Computed values

CuZn3AlS5 (P1); HSE06; calculated minimum direct band gap 3.14 eV
TaFeGa (Imma); r2SCAN; μ_Ta 0.03 μ_B; μ_Fe 2.33 μ_B; μ_Ga -0.04 μ_B